When holes in the valence band of kilchoanite (Ca3Si2O7) is calculated with r2SCAN + spin-orbit coupling (remark: The holes are so heavy that they may hop rather than move in bands, which the calculation assumes), the peak τ-scaled power factor σS²/τ at room temperature is 4.8 ×10¹⁰ W/(m K² s), the peak τ-scaled power factor σS²/τ at 600 K is 6.4 ×10¹⁰ W/(m K² s) and the peak τ-scaled power factor σS²/τ at 900 K is 7.1 ×10¹⁰ W/(m K² s).
When Na2CdSnSe4 (#82) (lattice parameters set to Na2CdSnS4 values) is calculated with r2SCAN+D3(BJ)-ATM, the calculated direct band gap is 2.090 eV.